Formula & Space group & Case & Theory & Specific surface energy [J/m²] \\
\hline
Ca2Rh3Sn5 & Cmc21 & (061) surface & r2SCAN & 0.93 \\
chalcopyrite BeGeP2 (001) & - & outermost layer a half-occupied layer of P, subsurface BeGe & r2SCAN & 1.25 \\
Fe3Al2Ge & P63/mmc & (10-10) surface, 4.2 Å film & r2SCAN & 1.81 \\
Zr6CuAu2 & I4/mmm & (107) surface & r2SCAN & 1.73 \\